Calculations on betaII-Li2CoSiO4 with r²SCAN yield a magnetic moment of 0.00 μB/formula unit.

With r2SCAN+U, we obtain for orthorhombic CaMnO3 a magnetic moment of 0.00 μB/formula unit.